Computed values

Within r2SCAN+rVV10, C12H8CdN10S2 (Aea2) is found to have a C–H nearest-neighbor distance of 1.08 Å, a C–N nearest-neighbor distance of 1.18 Å, a C–S nearest-neighbor distance of 1.61 Å and a Cd–N nearest-neighbor distance of 2.27 Å. Within r2SCAN with HSE06 band edges, Ho on Ag's site in Ag2GaBO4 (I-4) (site 2a at 0 0 0) (remark: further charges may be stable; 4f levels left out) is found to have a (2+/+) charge transition level above the VBM of 1.93 eV, a (2+/+) charge transition level below the CBM of 0.14 eV and a (+/0) charge transition level below the CBM of 0.04 eV. Within PBEsol, ordered GaP0.8Sb0.2 (Cm) is found to have a softest optical mode frequency at q = 0 (negative if unstable) of 55.00 cm⁻¹. Within HSE06, Sn2GeSi9 (P3m1) (uniaxial strain ∥ [0001]: -1.2%) is found to have a mean atomic volume of 22.3 Å³ per atom. Within r²SCAN, GaNi3Ca4 (Pmm2) is found to have a bandwidth of hyperbolic dispersion of 0.00 eV and a mean imaginary dielectric constant ε₂ due to interband transitions at wavelengths of 800 to 2500 nm of 28. FeCo2Pt5 (Cmmm) was studied in r²SCAN, where its a-axis length equals 7.676 Å, its b equals 7.692 Å, its length of lattice vector c equals 3.830 Å, its density ρ equals 16.87 g/cm^3 and its mean nearest-neighbour distance equals 2.667 Å. UAg3Br2Cl6 (C2/m) was studied in r2SCAN+U, where its VB effective density of states at 300 K equals 1.1e+20 cm^-3, its separation of the two highest valence bands in the VBM spin channel equals 0.02 eV and its energy distance to the opposite-spin VBM equals 0.01 eV. Within HISS+SOC, WZrTa2C3 (R3m) (lattice fixed to that of Ta2NbWC3) is found to have a calculated energy gap of 0.00 eV. SrYb2(PO4)2·2H2O (C2/m) was studied in r²SCAN, where its DOS(E_F) equals 0.17 per eV per atom. ZrMnAgS4 (Imma) was studied in HSE06, where its calculated energy gap equals 0.61 eV. The Al_Si–V_N pair in sinoite (Si2N2O) was studied in HSE06 (remark: Al_Si–v_N(+2) can rearrange into a lower defect; Al_Si–v_N can rearrange into a lower defect; v_N(+3) can rearrange into a lower defect; v_N can rearrange into a lower defect), where its E_b (Fermi energy at the valence band edge, energy cost of separating the pair) equals 1.99 eV. Within r2SCAN+D3(BJ), AsSBr (P21/m) is found to have a softest optical mode frequency at q = 0 (negative if unstable) of -48.35 cm⁻¹.